Within the RPA on formation and cohesion (on r2SCAN's orbitals), ordered BeSiAs$_{1.5}$P$_{0.5}$ in C2 is found to have a RPA cohesive energy of 3.74 eV per atom. Within the RPA on formation and cohesion (on r2SCAN's orbitals), wurtzite InN in P63mc is found to have a RPA cohesive energy of 3.66 eV per atom. In the lab, it shows a cohesive energy of 3.86 eV per atom (heats of formation). Within the RPA on formation and cohesion (on r2SCAN's orbitals), GeMoO$_{2}$ in R$\bar{3}$m is found to have a RPA cohesive energy of 5.00 eV per atom and a random-phase-approximation (RPA) formation energy of -1.22 eV per atom. Within the RPA on formation and cohesion (on r2SCAN's orbitals), CuPt$_{7}$ in Fm$\bar{3}$m is found to have a RPA cohesive energy of 5.39 eV per atom and a random-phase-approximation (RPA) formation energy of -0.097 eV per atom. Within the RPA on formation and cohesion (on r2SCAN's orbitals), Co$_{3}$MgO$_{6}$ in C2/m is found to have a RPA cohesive energy of 4.37 eV per atom. Within the RPA on formation and cohesion (on r2SCAN's orbitals), HfPt$_{6}$Sc in Fm$\bar{3}$m is found to have a RPA cohesive energy of 6.61 eV per atom and a random-phase-approximation (RPA) formation energy of -1.14 eV per atom. Within the RPA on formation and cohesion (on r2SCAN's orbitals), CuRh$_{2}$Zn$_{3}$ in Cmmm is found to have a RPA cohesive energy of 3.38 eV per atom and a random-phase-approximation (RPA) formation energy of -0.399 eV per atom. Within the RPA on formation and cohesion (on r2SCAN's orbitals), HfMgO$_{6}$ScTi in R3 is found to have a RPA cohesive energy of 6.52 eV per atom. CO$_{4}$Ti$_{4}$ in C2/m was studied in the RPA on formation and cohesion (on r2SCAN's orbitals), where its RPA cohesive energy equals 6.47 eV per atom. SbSc$_{4}$Te$_{4}$ in C2/m was studied in the RPA on formation and cohesion (on r2SCAN's orbitals), where its RPA cohesive energy equals 4.36 eV per atom and its random-phase-approximation (RPA) formation energy equals -1.32 eV per atom. Within the RPA on formation and cohesion (on r2SCAN's orbitals), Ba$_{2}$O$_{9}$Ta$_{5}$ in P4/mmm is found to have a RPA cohesive energy of 6.91 eV per atom and a random-phase-approximation (RPA) formation energy of -2.79 eV per atom.